crystal, space group, system, method, result
MoO3, Pna21, electrons, HSE06+SOC, peak thermoelectric power factor per relaxation time at 300 K 20 ×10¹⁰ W/(m K² s); peak thermoelectric power factor per relaxation time at 600 K 47 ×10¹⁰ W/(m K² s); peak thermoelectric power factor per relaxation time at 900 K 71 ×10¹⁰ W/(m K² s)
Ru3MnTa2, P4/mmm, -, r²SCAN, d ln M/d ln V 0.81; bulk modulus −V(∂P/∂V) 211 GPa
ZnPtSr, Pnma, -, r²SCAN, stiffness coefficient c44 44.0 GPa; stiffness coefficient c55 32.8 GPa; stiffness coefficient c66 29.4 GPa
YCl3·6H2O, P2/c, -, r2SCAN+rVV10, modulus of rigidity (G) 11.4 GPa; Young's modulus E 30.1 GPa; Poisson's ratio (μ) 0.32; D_calc 2.14 g/cc; bulk modulus −V(∂P/∂V) 27.2 GPa; universal anisotropic index 0.57
Al4Ga3MgCa2, P-4m2, -, r²SCAN, orbital-resolved DOS at EF for Ca 3d (eV⁻¹ per Ca atom) 0.22; orbital-resolved DOS at EF for Ga 4s (eV⁻¹ per Ga atom) 0.042; orbital-resolved DOS at EF for Ga 4p (eV⁻¹ per Ga atom) 0.18; orbital-resolved DOS at EF for Al 3p (eV⁻¹ per Al atom) 0.18
Ga2Zn3Ba3, Cmcm, -, r²SCAN, absorption cross section per unit volume of a small sphere in water from 400 to 700 nm 19 μm²/μm³; absorption cross section per unit volume of a small sphere in water from 700 to 1350 nm 7.8 μm²/μm³
cubic cesium lead chloride, -, -, HSE06, theoretical Eg (direct) 2.65 eV; theoretical band gap including spin-orbit coupling 1.36 eV; theoretical minimum direct band gap with spin-orbit coupling 1.36 eV
Ag2PdCa8, Cm, -, r²SCAN, electron occupation of the 4d subshell per palladium atom 9.7; occupied Pd 4d band center relative to the Fermi level -3.06 eV; electron occupation of the 4d subshell per silver atom 9.9; occupied Ag 4d band center relative to the Fermi level -5.09 eV
CuPdLa2Si2, P-6m2, -, r²SCAN, orbital-resolved DOS at EF for La 5d (eV⁻¹ per La atom) 0.28; orbital-resolved DOS at EF for La 4f (eV⁻¹ per La atom) 0.049; orbital-resolved DOS at EF for Pd 4d (eV⁻¹ per Pd atom) 0.15; orbital-resolved DOS at EF for Cu 3d (eV⁻¹ per Cu atom) 0.099; orbital-resolved DOS at EF for Si 3p (eV⁻¹ per Si atom) 0.38
Ir2RhLa4, C2/m, -, r²SCAN, intensity reflection coefficient at 450 nm 44 %; intensity reflection coefficient at 550 nm 44 %; intensity reflection coefficient at 633 nm 46 %; intensity reflection coefficient at 650 nm 46 %
NpBa3N4, Pmn21, -, r2SCAN shifted to the HSE06 gap, index of refraction along a at a wavelength of 589 nm 2.91; refractive index at 589 nm for light polarized along b 2.78; refractive index along the c axis at 589 nm 2.82
Ac4AuI5, C2/m, -, r2SCAN+rVV10, ħω_p 1.09 eV; RMS Fermi velocity 2.34 ×10⁵ m/s; bulk resistivity × electron mean free path 104 ×10⁻¹⁶ Ω m²; minimum plasma energy ħω_p 0.66 eV; largest principal plasma frequency 1.36 eV; ρλ along the most favorable axis 67.2 ×10⁻¹⁶ Ω m²
Mg2YGe, P4/mmm, -, r²SCAN, product of resistivity and electron mean free path along the least favourable axis 17.5 ×10⁻¹⁶ Ω m²
Yb2DyPrS6, P21/m, -, r2SCAN+rVV10, "sizes of spin moments without the 4f moments of Pr and Dy (with spin-orbit coupling, Yb) 0.63 μB"
Au6Cu5Pd, Cmmm, -, r²SCAN, zz component of the Pd electric-field-gradient tensor in its principal axis system -1.89 ×10²¹ V/m²; asymmetry parameter η of the Pd EFG tensor 0.39; size of the Pd NMR quadrupolar coupling CQ 30.2 MHz; highest NQR transition frequency for Pd 8.82 MHz
Y3SbAs2, P-3m1, -, r2SCAN+rVV10, modulus of rigidity (G) 50.8 GPa; Young's modulus E 125 GPa; Poisson's ratio (μ) 0.23; D_calc 5.72 g/cc; bulk modulus −V(∂P/∂V) 77.1 GPa; universal anisotropic index 0.72
C16H8Cl2N6NiO4, P-1, -, r2SCAN+rVV10, nearest-neighbour bond length d(N–H) 1.02 angstrom; nearest-neighbour bond length d(C–H) 1.07 angstrom; nearest-neighbour bond length d(C–O) 1.21 angstrom; nearest-neighbour bond length d(C–N) 1.33 angstrom; distance between nearest carbon atoms 1.39 angstrom; nearest-neighbour bond length d(Ni–N) 2.04 angstrom
YCsO2, P63/mmc, external pressure of 10 GPa, PET-MAD-S 1.6 (machine-learned potential), stiffness matrix element C44 35.01 GPa; polycrystalline Poisson's ratio ν (Hill average) 0.305; polycrystalline longitudinal sound velocity 5.579 km/s; polycrystalline shear wave velocity 2.957 km/s; Debye temperature derived from elastic moduli 384.7 K
YPd2Bi, Fm-3m, electrons, HSE06+SOC, thermopower S with 1e+18 carriers/cm³ at 600 K 10 μV/K; thermopower S with 1e+19 carriers/cm³ at 600 K 10 μV/K; thermopower S with 1e+20 carriers/cm³ at 600 K 5 μV/K; thermopower S with 1e+21 carriers/cm³ at 600 K -29 μV/K
ilmenite cobalt titanate, -, -, r2SCAN+U, valence-band separation Ev1 − Ev2 within the VBM spin channel 0.00 eV
YPd2Ga2, P4/nmm, -, r²SCAN, nearest-neighbour bond length d(Pd–Ga) 2.43 angstrom; nearest-neighbour bond length d(Y–Pd) 3.21 angstrom
VNi4Pd3, I4/mmm, -, r²SCAN, orbital-resolved DOS at EF for V 3d (eV⁻¹ per V atom) 0.86; orbital-resolved DOS at EF for Ni 3d (eV⁻¹ per Ni atom) 0.80; orbital-resolved DOS at EF for Pd 4d (eV⁻¹ per Pd atom) 0.59
AuPt5, P4/mmm, -, PBEsol, "near-Fermi-level density of states (DOS, window half-width ≈ 0.2 eV) 1.441 states/eV per atom"
Ru2Y3Ge, P4/mmm, -, r²SCAN, size of the Ge NMR quadrupolar coupling CQ 4.22 MHz; highest NQR transition frequency for Ge 0.703 MHz
Ga3Tb5, I4/mcm, -, r²SCAN, stiffness coefficient c11 106 GPa; stiffness coefficient c12 38.5 GPa; stiffness coefficient c13 45.4 GPa; stiffness coefficient c33 72.6 GPa; stiffness coefficient c44 42.7 GPa; stiffness coefficient c66 41.0 GPa
CuB6Se2, C2/c, -, r²SCAN, bulk modulus B 83 GPa
"Pr2O3(01-11) [P-3m1] on top of MoSe2(0001) [P63/mmc], fit 2", -, -, r2SCAN+rVV10, interfacial work of separation 0.395 J m-2; shortest distance across the interface 2.77 angstrom; interface dipole barrier -0.195 eV
Zr4Si4Se3S, I4mm, -, PBEsol, polycrystalline shear wave velocity 3.572 km/s; Debye temperature derived from elastic moduli 451.7 K
antifluorite sodium selenide, Fm-3m, r2SCAN+rVV10 optimized structure, QSGW, theoretical Eg (direct) 5.11 eV
CuAl(001) [C2/m] on top of PbS(100) [Fm-3m], -, -, r2SCAN+rVV10, shortest distance across the interface 2.28 angstrom
AgScZrSe4, Imma, -, r2SCAN+rVV10, root-mean-square displacement of Ag along one axis at 298 K 0.130 angstrom; root-mean-square displacement of Sc along one axis at 298 K 0.112 angstrom; root-mean-square displacement of Zr along one axis at 298 K 0.115 angstrom; root-mean-square displacement of Se along one axis at 298 K 0.106 angstrom
Ga3Co2Ca, Cmcm, -, r²SCAN, calcium phonon band centre 151 cm^-1; cobalt phonon band centre 192 cm^-1; gallium phonon band centre 161 cm^-1